{"compound": "Ni2CaSrO6", "space_group": "P3m1, #156", "method": "DFT-r2SCAN", "unit cell volume [Å³]": 116.6, "number of formula units Z": 1, "volume per atom [Å³]": 11.66}
{"compound": "AlZnIr2", "space_group": "I4/mmm, #139", "method": "N12", "cell volume [Å³]": 107.2, "number of formula units Z": 2}
{"compound": "GaCuCl4", "space_group": "C2/m, #12", "method": "MACE-MPA-0+D3(BJ) (machine-learned potential)", "volume of the conventional unit cell [Å³]": 268.5, "number of formula units Z": 2}
{"compound": "P2O5", "space_group": "P4122", "method": "DFT-r2SCAN", "cell volume V (28 atoms) [Å³]": 331.5}
{"compound": "NbTaSc2O8", "space_group": "C2, #5", "method": "DFT-PBE", "cell volume [Å³]": 270.7, "number of formula units Z": 2}
{"compound": "Cd2BeSeTe2", "space_group": "P3m1", "method": "PET-OMAD-S (machine-learned potential)", "cell volume [Å³]": 167.7, "number of atoms in the cell": 6}
{"compound": "MoReS3Se", "space_group": "P3m1", "method": "PBE+D3(BJ)", "cell volume (Z = 2) [Å³]": 212.0}
{"compound": "GaCo4Fe", "space_group": "C2/m, #12", "method": "DFT-r2SCAN", "unit cell volume (Z = 2) [Å³]": 137.8}